## FeZrTe in F-43m
DFT (r2SCAN) results
magnetic moment per formula unit: 0.00 μB

## barium vanadium trisulfide in #14
DFT (r2SCAN) results
total moment μ_tot: 2.0 μB per formula unit

## FeCo2NiB2 in Cm
DFT (r2SCAN) results
remark: another spin order may be lower
net moment: 5.33 μB/formula unit

## scandium carbodiimide in #167
DFT (r2SCAN) results
total magnetic moment per formula unit: 0.00 μB

## Zr3Ta3Si2B in P-62m
DFT (r2SCAN) results
net magnetic moment: 0.00 μB per formula unit

## B4Rh2ScY in #31
DFT-PBE results
magnetic moment per formula unit: 0.00 μB

## LiGaO2 in Pna21
r²SCANh results
magnetic moment: 0.00 μB/formula unit

## CrF6KNa in #186
DFT (r2SCAN) results
remark: another spin order may be lower
net magnetic moment: 2.01 μB/formula unit

## Co7Mn in #187
DFT (r2SCAN) results
total moment μ_tot: 15.97 μB per formula unit

## MnPd2Co3 in C2/m
DFT-PBEsol results
remark: doubtful: two programs disagree under PBEsol; another spin order may be lower
total magnetization per formula unit: 8.91 Bohr magnetons

## BiCsO2 in #15
r²SCANh results
total magnetic moment: 0.00 μB per formula unit

## CrNbO6Y in #14
r²SCAN+U results
total magnetic moment: 2.00 μB per formula unit

## BiCl6Er in #38
r²SCAN+rVV10 results
remark: 4f moments left out
net magnetic moment: 0.00 μB per formula unit

## BaCrLaO6Ti in #51
r²SCAN+U results
total spin moment: 0.00 μB per formula unit

## CsSbZn in #194
r²SCAN+rVV10 results
net magnetic moment: 0.00 μB/formula unit

## GaHfNi2 in #225
revPBE results
total magnetic moment: 0.00 μB per formula unit

## GeMo2Si3N8 in Pm
DFT (r2SCAN) results
total magnetic moment per formula unit: 0.00 μB

## BCoFe in #57
DFT-PBE results
remark: another spin order may be lower
total spin moment per formula unit: 3.01 μB

## W2Si3As3Se4 in P-6
r²SCAN+D4 results
total magnetic moment: 0.00 μB per formula unit

## Cs2S4Zn3 in #72
r²SCAN+rVV10 results
total moment μ_tot: 0.00 μB per formula unit

## Cs2PSe5 in #2
r²SCAN+rVV10 results
magnetic moment per formula unit: 0.00 μB

## As3ScSe6 in #8
r²SCAN+rVV10 results
magnetic moment: 0.00 μB/formula unit

## MgHgIn in P-62m
DFT (r2SCAN) results
magnetic moment per formula unit: 0.00 μB

## HfZr3N2 in P-3m1
DFT (r2SCAN) results
remark: the magnetic order is undecided
magnetic moment: 0.77 μB/formula unit

## KSnP in P-3m1
r²SCAN+rVV10 results
magnetic moment: 0.00 μB/formula unit

## CrP4V in #8
DFT (r2SCAN) results
magnetic moment: 0.00 μB per formula unit

## zinc indium telluride in #227
HSE06+D3 results
total magnetic moment: 0.00 μB per formula unit

## Al2CrMnPt4 in #123
DFT (r2SCAN) results
remark: not the ground state
total magnetic moment: 8.41 μB per formula unit

## VFe6Al in P4/mmm
DFT (r2SCAN) results
total magnetic moment: 12.94 μB/formula unit

## Al2Ru2Ta in #139
DFT-PBEsol results
magnetic moment: 0.00 μB/formula unit

## FeO4Sb2 in #135
PBE+D3 results
remark: D3 may have made this false; in its own antiferromagnetic order
net magnetic moment: 0.00 μB per formula unit

## AgEuMg2 in #63
PBEsol+U results
remark: other calculations of this phase find no net moment
magnetic moment: 7.30 μB/formula unit